DFT results

| Formula | Space group | Method | Remark | Result |
|---|---|---|---|---|
| monoclinic ordered In0.5Ga0.5P0.5As0.5 | No. 8 | GFN1-xTB (tight binding) | - | volume of the conventional unit cell (8 atoms) 195.4 Å³ |
| cubic LaAg4In | No. 216 | MACE-MPA-0 (machine-learned potential) | - | cell volume V (24 atoms) 516.6 Å³; volume per atom 21.53 Å³ |
| orthorhombic CdSn2O5 | No. 63 | DFT (PBE) | - | unit cell volume (Z = 4) 468.5 Å³ |
| orthorhombic ZrMoO4F2 | No. 47 | RPBE | - | volume of the conventional unit cell 131.7 Å³; number of atoms in the cell 8 |
| EuSiCO | P3m1 | SevenNet-l3i5 (machine-learned potential) | - | cell volume V 65.72 Å³; number of formula units Z 1; volume per atom 16.43 Å³ |
| rhombohedral InAl3AsSb3 | No. 160 | DFT (r2SCAN) | - | volume of the conventional unit cell (hexagonal axes) 698.5 Å³; number of formula units Z 3 |
| triclinic MgP4O6Cl10 | No. 2 | r2SCAN+rVV10 | - | conventional cell volume 933.2 Å³; number of atoms in the cell 42 |
| orthorhombic TiNbAs | No. 62 | DFT (r2SCAN) | - | cell volume (Z = 4) 200.2 Å³ |
| tetragonal NH4(Cl2)Cl | No. 129 | optB86b-vdW | - | cell volume V (16 atoms) 269.1 Å³; volume per atom 16.82 Å³ |
| rhombohedral ordered Zn0.75Cd0.25S0.25Te0.75 | No. 160 | DFT (r2SCAN) | - | unit cell volume (hexagonal axes, 24 atoms) 662.9 Å³ |
| antiperovskite Sr3SnO | No. 221 | DFT (PBEsol) | - | conventional cell volume (5 atoms) 132.6 Å³; volume per atom 26.53 Å³ |
| H3SBr | R3m | vdW-DF3-opt1 | doubtful: it relaxed to a cell whose proportions differ from the given one's by over 8% | unit cell volume (hexagonal axes, Z = 3) 218.8 Å³ |
| orthorhombic Co4BC | No. 43 | DFT (r2SCAN) | - | unit cell volume 433.7 Å³; number of formula units Z 8; volume per atom 9.036 Å³ |
| tetragonal PbGe3Se4 | No. 139 | rev-vdW-DF2 | - | volume of the conventional unit cell (Z = 2) 386.9 Å³; volume per atom 24.18 Å³ |
| orthorhombic Co5Ni6Al | No. 71 | MACE-MPA-0 (machine-learned potential) | - | volume of the unit cell (24 atoms) 266.5 Å³ |
| Y6Al5InO18 | Cm | MACE-MPA-0 (machine-learned potential) | - | unit cell volume (60 atoms) 743.8 Å³ |
| orthorhombic MnNi2Cu | No. 65 | DFT (LDA) | not the ground state | unit-cell volume 83.68 Å³; number of atoms in the cell 8; volume per atom 10.46 Å³ |
| orthorhombic ordered In0.6Ga0.4P | No. 44 | PET-MAD-S 1.6 (machine-learned potential) | - | unit cell volume (20 atoms) 468.0 Å³ |
| rhombohedral ordered W0.5Mo0.5TiC2 | No. 160 | DFT (PBEsol) | - | conventional cell volume (hexagonal axes, 24 atoms) 240.6 Å³ |
| ScInSn | Cmcm | DFT (r2SCAN) | - | unit-cell volume (Z = 4) 278.3 Å³ |
| rhombohedral BiAlSb2Te6 | No. 160 | DFT (LDA) | - | unit cell volume (hexagonal axes) 910.4 Å³; number of atoms in the cell 30 |
| La2Ti2HfZrPt4 | C222 | r2SCAN+SOC | - | cell volume 440.1 Å³; number of formula units Z 2 |
| monoclinic NaHf5S8 | No. 10 | DFT (r2SCAN) | - | conventional cell volume (Z = 1) 291.1 Å³; volume per atom 20.79 Å³ |
| moganite (SiO2) | C2/c | DFT (PBEsol) | - | volume of the unit cell 469.1 Å³; number of formula units Z 12 |
| tetragonal BaSr4Mg4 | No. 139 | DFT (PBEsol) | - | unit-cell volume (18 atoms) 694.0 Å³; volume per atom 38.56 Å³ |
| Y3SiH4 | P4/mmm | DFT (r2SCAN) | - | unit cell volume (8 atoms) 113.4 Å³ |
| SrBi2Te4 | Pnma | DFT (r2SCAN) | - | volume of the unit cell (28 atoms) 1018 Å³ |
| trigonal ordered In0.25Ga0.75N | No. 156 | DFT (PBEsol) | - | volume of the unit cell (8 atoms) 98.80 Å³; volume per atom 12.35 Å³ |
| rhombohedral Ta5Cr2 | No. 166 | PET-OMat-S (machine-learned potential) | - | conventional cell volume (hexagonal axes) 344.1 Å³; number of formula units Z 3 |
| TiTa2Ge6 | C222 | DFT (PBEsol) | - | cell volume V (18 atoms) 282.0 Å³; volume per atom 15.67 Å³ |
| YAlF6 | Fm-3m | MS-B86bl | - | cell volume 517.3 Å³; number of formula units Z 4 |
| Cd2Zn3S3Se2 | Imm2 | DFT (r2SCAN) | - | unit-cell volume 460.7 Å³; number of formula units Z 2; volume per atom 23.04 Å³ |